Computed values

* Ir2PtCuAl4 (C222, #21): rVV10 conventional cell volume 230.1 Å³, number of formula units Z 2
* NiAg7Al8 (Pm-3m): HSE06 unit cell volume 255.4 Å³, number of formula units Z 1
* AgCd2GaTe4 (Pm, #6): vdW-DF2 unit cell volume (Z = 1) 301.7 Å³
* IrNi3Si2 (P-6m2, #187): PET-OMat-S (machine-learned potential) unit cell volume (6 atoms) 71.90 Å³
* CaNiC2 (Amm2, #38): HSE03 unit-cell volume 99.79 Å³, number of atoms in the cell 8
* Pt7ZnCu (P312, #149): PET-OMAD-S (machine-learned potential) volume of the conventional unit cell 130.1 Å³, number of formula units Z 1, volume per atom 14.45 Å³
* HfTaSi (P4/mbm, #127): AM05 volume of the conventional unit cell (Z = 4) 201.3 Å³
* UTc2Sn (P63/mmc, #194): PBE cell volume V 161.8 Å³, number of atoms in the cell 8
* Rb2MnVF8 (P2/c, #13): PBE+U volume of the unit cell 391.9 Å³, number of atoms in the cell 24
* Sn3PbSe2Te2 (I4/mmm): LDA unit cell volume 453.6 Å³, number of formula units Z 2
* Cr2VTe4 (C2/m, #12): r2SCAN+rVV10 volume of the conventional unit cell (Z = 2) 343.6 Å³
* CsPbSb (P63mc): AM05 volume of the unit cell 257.4 Å³, number of atoms in the cell 6
* CuN3 (cuprous azide) (I41/a, #88): r2SCAN-L unit cell volume (32 atoms) 430.1 Å³
* Be3HgTe2S2 (Cmm2, #35): WC unit-cell volume 331.1 Å³, number of formula units Z 2
* ordered Ta0.75Nb0.25Pd2 (C2/m, #12): HSE06 cell volume V (24 atoms) 371.9 Å³
* Mo3TaC2N2 (R-3m, #166): PET-OMat-S (machine-learned potential) cell volume (hexagonal axes, Z = 3) 252.6 Å³
* MgPt6Cu (Fm-3m, #225): PBEsol unit cell volume 466.6 Å³, number of atoms in the cell 32
* RhScAl2S6 (R-3, #148): HSE06 unit cell volume (hexagonal axes, 30 atoms) 553.5 Å³
* Ba2La2O5 (P21/c, #14): PET-OMat-S (machine-learned potential) unit cell volume (18 atoms) 336.4 Å³
* IrNi4Ag3 (P3m1, #156): PET-OMat-S (machine-learned potential) cell volume 111.6 Å³, number of atoms in the cell 8, volume per atom 13.95 Å³
* Y4Co3NiSn2 (Cm, #8): PBEsol unit cell volume (Z = 2) 391.3 Å³, volume per atom 19.56 Å³
* Li2AgSn (Fm-3m): PBEsol unit cell volume (16 atoms) 265.7 Å³, volume per atom 16.61 Å³
* Y2RuPt3Si4 (P-4m2, #115): r2SCAN volume of the unit cell (10 atoms) 168.7 Å³, volume per atom 16.87 Å³
* MnFeO3(OH) (P21, #4): r2SCAN+U unit cell volume 121.7 Å³, number of formula units Z 2